MgNi (R-3m); PBEsol+DMFT; electronic heat capacity coefficient γ: 5.310 mJ/(mol K²)
MoAl (P4/mmm); PBEsol+DMFT; electronic heat capacity coefficient γ: 3.596 mJ/(mol K²)
intermetallic Ru2Ir3Zn(110) surface (P4/mmm, #123), 3.8 Å film; PBEsol+DMFT; electronic heat capacity coefficient γ: 30.168 mJ/(mol K²)
intermetallic Ti2In5, film with its surfaces parallel to the (100) planes, about 10 Å thick, with Cd for the outermost In; PBEsol+DMFT; electronic heat capacity coefficient γ: 29.057 mJ/(mol K²)
intermetallic Co4Ni3Pd (P2/m, #10); PBEsol+DMFT; electronic heat capacity coefficient γ: 177.60 mJ/(mol K²)
Sc2TiZnN (scandium titanium zinc nitride) (P4/mmm, #123), -4.5% uniaxial strain along [001]; PBEsol+DMFT; electronic heat capacity coefficient γ: 9.055 mJ/(mol K²)
Ti6C2O(001) surface (P4_2/mnm, #136), 9.2 Å film; PBEsol+DMFT; electronic heat capacity coefficient γ: 20.349 mJ/(mol K²)
TiCoGe (titanium cobalt germanide) (P-62m, #189), +3.6% biaxial strain in the (0001) plane, other dimensions held; PBEsol+DMFT; electronic heat capacity coefficient γ: 9.690 mJ/(mol K²)